Y<sub>3</sub>ZrAl<sub>8</sub> [P3m1] was studied in DFT-r2SCAN, where its shear modulus equals 74.6 GPa, its Young's modulus equals 176 GPa, its Poisson ratio equals 0.18, its density equals 4.07 g/cm³, its hydrostatic bulk modulus equals 92.1 GPa and its universal anisotropy index equals 0.05.